Calculated properties

r2SCAN run on Ca3Zr2TiO9 (P3c1) finished: D_calc = 4.34 g/cc, formation energy ΔE_cp relative to the most competing phases = 29 meV/atom, E_coh = 6.71 eV/atom